[r2SCAN] Nd3GaO6 (space group Cmc21): largest component of the Pockels tensor = 2.00 pm/V, maximum n³r = 16.4 pm/V, maximum electro-optic figure of merit n³r/ε (ε along the field) = 1.19 pm/V
[r2SCAN] GaAl3N4 (space group Cm): largest component of the Pockels tensor = 1.80 pm/V, maximum n³r = 17.7 pm/V, maximum electro-optic figure of merit n³r/ε (ε along the field) = 1.89 pm/V